Computed values

Calculations on tetragonal CuGaI4 [I-4, No. 82] with DFT-PBE yield a density of 4.28 g/cm³ and a cohesive energy of 2.31 eV/atom.